compound	symmetry	theory	result
triclinic C18H4Cl4N4S4	P-1, triclinic	HSE06+D3	unit cell volume 485.0 Å³; number of atoms in the cell 34
orthorhombic Nb4Pt	Fmmm, orthorhombic	BEEF-vdW	volume of the unit cell 352.3 Å³; number of atoms in the cell 20
tetragonal AgAl3P2Te2	P-4m2, tetragonal	DFT (r2SCAN)	cell volume 201.7 Å³; number of atoms in the cell 8; volume per atom 25.21 Å³
rhombohedral K4InTaCl12	R-3m, rhombohedral	DFT (PBE)	volume of the unit cell (hexagonal axes, 54 atoms) 1640 Å³
Ga4P3Sb	Amm2	DFT (r2SCAN)	volume of the conventional unit cell 356.3 Å³; number of atoms in the cell 16
hcp Al	-	DFT (r2SCAN)	conventional cell volume 32.02 Å³; number of atoms in the cell 2
orthorhombic Zr2O	Pnnm, orthorhombic	DFT (r2SCAN)	volume of the conventional unit cell (Z = 2) 95.30 Å³; volume per atom 15.88 Å³
Sr4Ni3As	Pmm2	hybrid DFT (HSE06)	unit cell volume 214.0 Å³; number of formula units Z 1
YFe2Ge2	I4/mmm	DFT (PBEsol)	volume of the unit cell (10 atoms) 155.7 Å³
trigonal Fe3Co2Pd	P-3m1, trigonal	DFT (r2SCAN)	unit cell volume (6 atoms) 73.94 Å³
tetragonal LaPtAuAl2	P4/nmm, tetragonal	DFT (r2SCAN)	unit cell volume (10 atoms) 202.0 Å³
cubic CrNi2S4	Fd-3m, cubic	SevenNet-l3i5 (machine-learned potential)	volume of the unit cell 888.9 Å³; number of formula units Z 8
orthorhombic Ag5Au3Al6	Amm2, orthorhombic	DFT (r2SCAN)	unit cell volume (28 atoms) 458.4 Å³; volume per atom 16.37 Å³
RbHgInF6	P312	r2SCAN+rVV10	unit-cell volume (9 atoms) 171.6 Å³
rhombohedral LaCr12C6	R-3m, rhombohedral	DFT (PBE)	cell volume V (hexagonal axes) 599.1 Å³; number of formula units Z 3
Ir6Zn5Ge	Cmmm	DFT (PBEsol)	unit cell volume 322.4 Å³; number of formula units Z 2
SbB5N6	Amm2	GFN1-xTB (tight binding)	volume of the conventional unit cell 251.5 Å³; number of atoms in the cell 24
Li2MgMnPd4	R-3m	DFT (PBEsol)	volume of the unit cell (hexagonal axes) 333.0 Å³; number of formula units Z 3
tetragonal Ti2PtGa	I4/mmm, tetragonal	DFT (r2SCAN)	unit cell volume 124.7 Å³; number of atoms in the cell 8; volume per atom 15.59 Å³
NaZnN	I4/mmm	r2SCAN+rVV10	unit-cell volume 402.2 Å³; number of formula units Z 8
orthorhombic Ba2P2O7	-	r2SCAN+rVV10	cell volume 714.1 Å³; number of atoms in the cell 44; volume per atom 16.23 Å³
In2Au2Sn	P-3m1	DFT (r2SCAN)	cell volume V 118.9 Å³; number of formula units Z 1; volume per atom 23.78 Å³
rhombohedral B6P	R-3m, rhombohedral	r2SCAN+rVV10	unit cell volume (hexagonal axes) 365.4 Å³; number of formula units Z 6
orthorhombic IrSi	-	DFT (r2SCAN)	unit cell volume (Z = 4) 113.1 Å³; volume per atom 14.14 Å³
orthorhombic Ge8S2Se3Te3	Pmm2, orthorhombic	DFT (PBE)	unit cell volume (16 atoms) 394.0 Å³
orthorhombic In3PAs2	Imm2, orthorhombic	DFT-LDA	unit cell volume (12 atoms) 320.4 Å³
ZrTi5Co4Si6	Amm2	DFT (r2SCAN)	volume of the conventional unit cell 440.2 Å³; number of formula units Z 2
trigonal HfNbN2	P-3m1, trigonal	DFT (PBEsol)	cell volume V 87.26 Å³; number of atoms in the cell 8
monoclinic Ta2Ru3CrN6	C2/m, monoclinic	BEEF-vdW	cell volume 244.8 Å³; number of atoms in the cell 24
orthorhombic EuIBr	Pnma, orthorhombic	DFT (PBE)	cell volume 399.1 Å³; number of atoms in the cell 12
cubic TlLaCu6Al8O24	Pm-3, cubic	DFT (r2SCAN)	cell volume 365.6 Å³; number of formula units Z 1
rhombohedral HgGa4Sb4Te	R3m, rhombohedral	HSE06+D3	volume of the conventional unit cell (hexagonal axes) 860.7 Å³; number of formula units Z 3